Simulation summary

formula & space group & theory & remark & result \\
\hline
CuZn2GaS4 & I-42m & r2SCANh & - & volume of the unit cell (16 atoms) 305.1 Å³; volume per atom 19.07 Å³ \\
orthorhombic C$_{4}$Nb$_{3}$ & No. 71 & DFT (PBEsol) & - & volume of the unit cell 142.3 Å³; number of atoms in the cell 14; volume per atom 10.17 Å³ \\
MnAuNiIn & F-43m & DFT (PBEsol) & - & volume of the unit cell 246.4 Å³; number of atoms in the cell 16; volume per atom 15.40 Å³ \\
tetragonal BaNi2As2 & I4/mmm & SevenNet-0 (machine-learned potential) & - & volume of the unit cell 203.9 Å³; number of atoms in the cell 10 \\
Sc2Co3Ga & P63/mmc & HISS & doubtful: it relaxed to a cell whose proportions differ from the given one's by over 8% & volume of the unit cell 164.7 Å³; number of formula units Z 2; volume per atom 13.73 Å³ \\
monoclinic C$_{4}$H$_{12}$Br$_{4}$CuN$_{2}$ & No. 15 & r2SCAN+rVV10 & - & volume of the unit cell 1143 Å³; number of formula units Z 4; volume per atom 12.42 Å³ \\
orthorhombic B$_{2}$FeTi$_{2}$ & No. 65 & DFT (r2SCAN) & - & volume of the unit cell (10 atoms) 104.4 Å³ \\
monoclinic Fe$_{2}$V$_{6}$Zr & No. 12 & DFT (PBEsol) & - & volume of the unit cell (Z = 2) 234.4 Å³ \\
tetragonal In$_{2}$MoO$_{6}$ & No. 76 & DFT (r2SCAN) & - & volume of the unit cell 897.1 Å³; number of formula units Z 8 \\
In2PSb & P3m1 & DFT (PBEsol) & - & volume of the unit cell 119.3 Å³; number of formula units Z 1 \\
trigonal GaIn$_{2}$N$_{3}$ & No. 164 & DFT (PBE) & - & volume of the unit cell (6 atoms) 72.57 Å³ \\
CsCl-type AgY & - & revPBE & - & volume of the unit cell (2 atoms) 49.66 Å³; volume per atom 24.83 Å³ \\